Computed values

Mg3PH3 (space group Pm-3m) | DFT-LDA | unit cell volume: 108.1 Å³ | number of atoms in the cell: 7
WMoSSe3 (space group Pmn21) | PET-MAD-S 1.6+D3(BJ) (machine-learned potential) | volume of the unit cell (12 atoms): 241.0 Å³
Pb₅Se₆Sr (space group C2/m) | GGA-PBEsol | unit cell volume: 689.3 Å³ | number of formula units Z: 2
S₂Se₂SnZr (space group C2/m) | rev-vdW-DF2 | unit cell volume: 294.6 Å³ | number of formula units Z: 2